Crystal & Symmetry & Method & Result \\
\hline
InZrCu$_4$ & No. 216 & PET-OMat-S (machine-learned potential) & volume of the unit cell (Z = 4) 358.0 Å³ \\
SrZn(CO3)2 & I-42d & DFT (r2SCAN) & volume of the unit cell 494.4 Å³; number of atoms in the cell 40; volume per atom 12.36 Å³ \\
Sb4As2Te3 & P-3m1 & r²SCAN+D4 & volume of the unit cell 266.3 Å³; number of formula units Z 1; volume per atom 29.59 Å³ \\
Pa$_2$Ru$_2$Sn & No. 141 & DFT (r2SCAN) & volume of the unit cell (20 atoms) 434.6 Å³; volume per atom 21.73 Å³ \\
InAsS$_3$Se & No. 1 & DFT (LDA) & volume of the unit cell (Z = 1) 146.6 Å³ \\
La$_2$AlInO$_6$ & No. 148 & r²SCAN+D4 & volume of the unit cell (hexagonal axes) 370.8 Å³; number of atoms in the cell 30; volume per atom 12.36 Å³ \\
AuCu$_7$ & No. 225 & DFT (r2SCAN) & volume of the unit cell 395.5 Å³; number of atoms in the cell 32 \\
BeHgGe$_2$P$_4$ & No. 82 & DFT (r2SCAN) & volume of the unit cell 317.0 Å³; number of atoms in the cell 16; volume per atom 19.81 Å³ \\